crystal & symmetry & functional & remark & total magnetic moment [μB/formula unit] \\
\hline
Ir-Rh-Co-Ni compound IrRh$_2$Co$_3$Ni$_2$ & C2/m, #12 & DFT (LDA) & another spin order may be lower & 6.88 \\
AuCAs & Cmcm, #63 & r2SCAN+rVV10 & - & 0.00 \\
titanium niobium carbide Ti$_6$Nb$_{21}$C$_{26}$ & Fm$\bar{3}$m, #225 & DFT-r2SCAN & - & 0.00 \\
gadolinium phosphide GdP & Fm$\bar{3}$m, #225 & DFT-r2SCAN & the magnetic order is undecided & 0.00 \\
ThSbAs & Pnma, #62 & DFT-r2SCAN & - & 0.00 \\
olivine Mg$_2$GeO$_4$ & - & DFT-r2SCAN & - & 0.00 \\
Mn-Fe-Co-Ni compound Mn$_2$FeCo$_5$Ni$_{12}$ & Pm, #6 & DFT-r2SCAN & another spin order may be lower & 28.12 \\
TmBe3N3 & P63/mmc & DFT-r2SCAN & 4f moments left out & 0.00 \\
NaFeO3 & R-3 & SOGGA & - & 0.00 \\
delafossite CeKS$_2$ & - & r2SCAN+rVV10 & - & 1.0 \\
Ir$_3$LaSiB & P$\bar{6}$m2, #187 & DFT-r2SCAN & - & 0.00 \\
B1 RbF & - & r2SCAN+rVV10 & - & 0.00 \\
Ca2C3 & C2/m & r2SCAN+rVV10 & - & 0.00 \\
calcium tungsten oxide CaWO$_4$ & P2/c, #13 & r2SCAN+rVV10 & - & 0.00 \\
KEuS$_2$O$_8$ & P$\bar{1}$, #2 & DFT-r2SCAN & - & 6.0 \\
LiMg$_5$Nb$_5$O$_{21}$S & P1, #1 & r2SCANh & - & 0.00 \\